compound	space group	functional	theoretical band gap [eV]
PbSiF6	R-3m	r2SCAN	6.69